| Crystal | Space group | Case | Theory | ΔE_RPBE vs. competing-phase mixture [meV atom⁻¹] |
|---|---|---|---|---|
| La1 Sb1 Zn1 | P4/nmm | compare: mixture | RPBE against the same mixture | 270 |